{"formula": "PdAl₃F₁₂", "sg": "P1̄", "xc": "DFT-r2SCAN", "formation energy [eV/atom]": -3.23}